| crystal | symmetry | method | result |
|---|---|---|---|
| LiZnSb | #216 | PBEsol | volume of the conventional unit cell (Z = 4) 248.3 Å³ |
| Mg2Al2Se5 | P-3m1 | HSE06+D3 | volume of the conventional unit cell 208.1 Å³; number of formula units Z 1 |
| Cs3TaO2(O2)2 | #42 | HSE06 | volume of the conventional unit cell 894.0 Å³; number of formula units Z 4 |
| Ag3Hg2In3Te8 | #81 | PBEsol | volume of the conventional unit cell (Z = 1) 534.2 Å³ |
| (ClOF3)2(Cl2) | #2 | r2SCAN+rVV10 | volume of the conventional unit cell 200.9 Å³; number of atoms in the cell 12; volume per atom 16.74 Å³ |
| B3AlP3As | #38 | LDA | volume of the conventional unit cell 224.1 Å³; number of atoms in the cell 16; volume per atom 14.01 Å³ |
| BaLaPt4 | #216 | PBEsol | volume of the conventional unit cell (24 atoms) 477.0 Å³ |
| Cd3ZnSeTe3 | R3m | PBEsol | volume of the conventional unit cell (hexagonal axes, 24 atoms) 746.3 Å³ |
| Zn6S2Se3Te | #156 | LDA | volume of the conventional unit cell 256.8 Å³; number of formula units Z 1 |
| WMo2Co2 | I4mm | EAM (force field) | volume of the conventional unit cell 142.0 Å³; number of atoms in the cell 10 |
| TaRu3 | #221 | PET-OMat-S (machine-learned potential) | volume of the conventional unit cell (4 atoms) 59.16 Å³ |
| LaAgOTe | #156 | LDA | volume of the conventional unit cell (Z = 1) 97.85 Å³ |
| Hf3CrAl2C2 | #156 | SevenNet-0 (machine-learned potential) | volume of the conventional unit cell (Z = 1) 121.7 Å³; volume per atom 15.21 Å³ |
| VOF2 | I41 | r2SCAN+U | volume of the conventional unit cell (Z = 8) 519.7 Å³ |
| ordered HfTe0.25Se1.5S0.25 | #156 | r2SCAN+rVV10 | volume of the conventional unit cell 310.1 Å³; number of atoms in the cell 12 |
| ZnO | #216 | PBE | volume of the conventional unit cell (8 atoms) 98.65 Å³ |
| Mg3ZnSb2N6 | #4 | r2SCAN+rVV10 | volume of the conventional unit cell 318.2 Å³; number of formula units Z 2; volume per atom 13.26 Å³ |
| CdPb3Ta4O14 | #166 | HSE06 | volume of the conventional unit cell (hexagonal axes, 66 atoms) 902.5 Å³ |
| PbSnCS | #156 | rev-vdW-DF2 | volume of the conventional unit cell 95.09 Å³; number of atoms in the cell 4 |
| WRh3 | P63/mmc | PBEsol | volume of the conventional unit cell 110.9 Å³; number of atoms in the cell 8 |
| Hf2CO | P4/mmm | r2SCAN+rVV10 | volume of the conventional unit cell (Z = 1) 47.38 Å³ |
| Bi8Se7 | P-3m1 | r2SCAN+rVV10 | volume of the conventional unit cell 1365 Å³; number of formula units Z 3 |
| InTi3N2 | P63/mmc | r2SCAN | volume of the conventional unit cell 152.0 Å³; number of formula units Z 2 |
| ZrTi4Mn | #2 | PET-OMat-S (machine-learned potential) | volume of the conventional unit cell (6 atoms) 101.3 Å³ |
| SnO2 | P42/nmc | PET-MAD-S 1.6+D3(BJ) (machine-learned potential) | volume of the conventional unit cell 67.91 Å³; number of atoms in the cell 6 |
| Mg2TaN3 | #15 | PET-MAD-S 1.6+D3(BJ) (machine-learned potential) | volume of the conventional unit cell 291.1 Å³; number of formula units Z 4 |
| CaZnAl6 | P4/mmm | PBEsol | volume of the conventional unit cell 156.1 Å³; number of atoms in the cell 8 |
| TaGe | #109 | PBEsol | volume of the conventional unit cell (8 atoms) 140.0 Å³ |
| Mn2Pd2ZnGa | P4/mmm | r2SCAN | volume of the conventional unit cell (Z = 2) 173.2 Å³ |
| CrRhP | #189 | PBE | volume of the conventional unit cell (Z = 3) 120.1 Å³ |
| CsBiO2 | C2/c | r2SCAN+rVV10 | volume of the conventional unit cell 375.7 Å³; number of formula units Z 4; volume per atom 23.48 Å³ |
| Rb2MgCdF6 | Fm-3m | LDA | volume of the conventional unit cell (40 atoms) 567.4 Å³ |